Simulation summary

## hexagonal RbHgSb (P6$_3$/mmc)
r2SCAN+rVV10 results
Sb 5p orbital occupancy per atom: 4.4
mean energy of the filled antimony 5p states measured from the Fermi level: -1.86 eV

## La2ThPN5 (I4/mcm)
DFT-r2SCAN results
Th 5f orbital occupancy per atom: 0.6
band center ε_5f − E$_{VBM}$ of occupied Th states: -1.87 eV
P 3p orbital occupancy per atom: 1.1
band center ε_3p − E$_{VBM}$ of occupied P states: -5.33 eV
N 2p orbital occupancy per atom: 4.1
band center ε_2p − E$_{VBM}$ of occupied N states: -2.67 eV

## CoZn15 (P-6m2)
DFT-r2SCAN results
Co 3d orbital occupancy per atom: 8.1
mean energy of the filled cobalt 3d states measured from the Fermi level: -1.74 eV
Zn 3d orbital occupancy per atom: 10
mean energy of the filled zinc 3d states measured from the Fermi level: -8.07 eV

## monoclinic TiRh$_4$Pt$_4$ (Cm)
DFT-r2SCAN results
Ti 3d orbital occupancy per atom: 2.7
mean energy of the filled titanium 3d states measured from the Fermi level: -2.64 eV
Rh 4d orbital occupancy per atom: 8.2
mean energy of the filled rhodium 4d states measured from the Fermi level: -2.75 eV
Pt 5d orbital occupancy per atom: 8.9
mean energy of the filled platinum 5d states measured from the Fermi level: -3.82 eV

## trigonal BaScPd$_2$Ga$_2$ (P-3m1)
DFT-r2SCAN results
Ba 5p orbital occupancy per atom: 6.0
mean energy of the filled barium 5p states measured from the Fermi level: -13.77 eV
Sc 3d orbital occupancy per atom: 1.7
mean energy of the filled scandium 3d states measured from the Fermi level: -2.17 eV
Pd 4d orbital occupancy per atom: 9.3
mean energy of the filled palladium 4d states measured from the Fermi level: -3.32 eV

## B8O (Cm)
DFT-r2SCAN results
B 2p orbital occupancy per atom: 2.1
band center ε_2p − E$_{VBM}$ of occupied B states: -4.50 eV
O 2p orbital occupancy per atom: 4.6
band center ε_2p − E$_{VBM}$ of occupied O states: -7.26 eV

## monoclinic Pd$_6$Si$_5$ (P2$_1$/m)
DFT-r2SCAN results
Pd 4d orbital occupancy per atom: 9.2
mean energy of the filled palladium 4d states measured from the Fermi level: -4.32 eV
Si 3p orbital occupancy per atom: 2.7
mean energy of the filled silicon 3p states measured from the Fermi level: -4.28 eV

## tetragonal Pt$_7$SnSb$_2$ (I4/mmm)
DFT-r2SCAN results
Pt 5d orbital occupancy per atom: 9.1
mean energy of the filled platinum 5d states measured from the Fermi level: -3.57 eV
Sn 5s orbital occupancy per atom: 1.4
mean energy of the filled tin 5s states measured from the Fermi level: -8.50 eV
Sn 5p orbital occupancy per atom: 2.6
mean energy of the filled tin 5p states measured from the Fermi level: -5.32 eV